{"formula": "orthorhombic YMoO₃", "sg": "Pnma, no. 62", "case": "(100)-oriented surface", "xc": "the study of adsorption in HSE06 (starting from r²SCAN's structures)", "E_ads(H) from HSE06 [eV]": -0.90}
{"formula": "barite-type BaMnO₄", "case": "(210)-oriented surface", "xc": "the study of adsorption in HSE06 (starting from r²SCAN's structures)", "E_ads(H) from HSE06 [eV]": -1.91}
{"formula": "orthorhombic K₂VSbSe₂S₃", "sg": "Pnma, no. 62", "case": "(011)-oriented surface, slab: large", "xc": "the study of adsorption in HSE06 (starting from r²SCAN+rVV10's structures)", "E_ads(H) from HSE06 [eV]": -0.29}